crystal & space group & functional & surface ionization potential (semilocal DFT) [eV] & surface semilocal EA [eV] \\
\hline
(100) Rb2CuP surface & Cmcm & r2SCAN+rVV10 & 1.27 & -0.02 \\
(10-1) Cs2NaVO4 surface & P21/m & r2SCAN & 4.31 & -0.06 \\